Computed values

Formula & Space group & Functional & Result \\
\hline
Ta$_2$V$_3$CN$_4$ & I4/mmm & PBEsol & unit cell volume 189.1 Å³; number of formula units Z 2 \\
Lu$_2$Pb$_2$O$_7$ & Fd$\bar{3}$m & r²SCAN & volume of the conventional unit cell 1177 Å³; number of atoms in the cell 88 \\
Ti$_4$Si$_3$Ge & Cm & LDA & unit-cell volume 230.2 Å³; number of formula units Z 2 \\
calcium hexafluorotitanate & Fm$\bar{3}$m & PBEsol & unit-cell volume (32 atoms) 556.6 Å³ \\